| crystal | symmetry | theory | remark | formation energy [eV/atom] | observed |
|---|---|---|---|---|---|
| Zr6Re6AlSi5 | P-62c | r2SCAN | - | -0.76 | - |
| MnAl | I41/amd | r2SCAN | - | -0.29 | MnAl (phase not stated): formation enthalpy -43.4 kJ/mol |
| PrAsTe | Pnma | r2SCAN+rVV10 | - | -1.44 | - |
| KLaTi2O6 | C2/m | r2SCAN+D3(BJ) | doubtful: it includes the strain energy of another functional's geometry | -3.26 | - |
| ScHf4In | Cmmm | r2SCAN | - | -0.15 | - |
| cubic perovskite KCdF3 | - | PET-MAD-S 1.6+D3(BJ) (machine-learned potential) | - | -2.72 | - |
| Cu5Zn4Al | P4/mmm | PET-OMAD-S (machine-learned potential) | - | -0.13 | - |
| AgCdGaTe3 | Cm | r2SCAN+rVV10 | - | -0.35 | - |
| LaFe4Al8 | I4/mmm | r2SCAN | - | -0.34 | - |
| KNa2BO3 | Pmmn | r2SCAN | - | -2.15 | - |
| Sc2Pt3Zn | P-3m1 | rev-vdW-DF2 | doubtful: it includes the strain energy of another functional's geometry | -1.04 | - |
| La2PoO2 | I4/mmm | r2SCAN | - | -3.20 | - |
| PbCu2SiSe2Te2 | C2 | vdW-DF3-opt2 | - | -0.15 | - |
| C13H19Cl2NO | P-1 | r2SCAN+rVV10 | - | -0.22 | - |
| AlTi4N3 | P63/mmc | r2SCAN | - | -1.64 | - |
| BaPdGa | C2/m | r2SCAN | - | -0.68 | - |